First-principles data

Compound  Symmetry  System  Theory  Calculated electronic band gap [eV]  experimental value
β-LiAl  Fd-3m  at 5 GPa  PBEsol  0.00  LiAl (NaTl type, Fd-3m) at ambient pressure: band gap 0 eV (metallic, no gap)
rock-salt calcium sulfide  -  uniaxially strained by +1% along [001]  PBE0@PBE  4.20  unstrained CaS (Fm-3m): band gap 4.4 eV (indirect)
tetragonal AgBiCr2O8  I-4  +1.8% shear deformation between [100] and [001]  HSE06  2.26  -
AcTh2BiSb2  P-3m1  -  r2SCAN  0.00  -
Na5LiBiAs  P4/nmm  -  r²SCAN+rVV10  0.51  -
cubic boron nitride  F-43m  -3% (110) biaxial strain, out-of-plane dimension fixed  HSE06@PBE  5.60  unstrained BN (cubic, F-43m): band gap 6.1 eV
L12 Cu3Pd  Pm-3m  -  LAK  0.00  Cu3Pd (Fm-3m): band gap 0 eV (a metal, no gap)
B1 potassium bromide  -  -  r²SCAN+D3(BJ)  5.14  band gap 7.4 eV (rock salt, mostly low-temperature values)
monoclinic Ga8As5Sb3  Cm  uniaxially strained by +0.5% along [001]  PBE+D3  0.00  -
tetragonal CdZnTe2  P-4m2  same cell size and shape as HgZnTe2  PBE0  2.48  -
monoclinic PbTaF7  P21  -  HSE06  5.88  -
orthorhombic NbRuO4  Cmmm  +1% (010) biaxial strain, out-of-plane dimension fixed  r2SCAN  0.00  -